Computed values

formula & space group & method & N(E$_F$) [per eV per atom] \\
\hline
TiPt2Zn2Ga & Pmc21 & DFT-r2SCAN & 0.30 \\
Ca2Au3Zn4Ge & P-4m2 & DFT-r2SCAN & 0.37 \\
Ag$_2$PoSe$_3$ & C2/c & r2SCAN+rVV10 & 0.14 \\
YbPd2Al3 & P6/mmm & DFT-r2SCAN & 1.04 \\
Y2In3 & Fdd2 & DFT-r2SCAN & 0.67 \\
VFeB$_3$ & Cmcm & DFT-r2SCAN & 0.36 \\
Sc$_3$SnSe$_2$ & Immm & DFT-r2SCAN & 0.37 \\
Zr$_6$CrTe$_2$ & P$\bar{6}$2m & DFT-r2SCAN & 0.67 \\